First-principles data

Crystal  Space group  Method  Calculated minimum vertical gap between the valence and conduction bands [eV]  Bandgap calculated with spin–orbit coupling (SOC) [eV]
Cs2CdFeC6N6  #225  DFT-HSE06  5.92  5.68
Rb2ZnZrSeS3  Cm  DFT-HSE06  1.88  1.85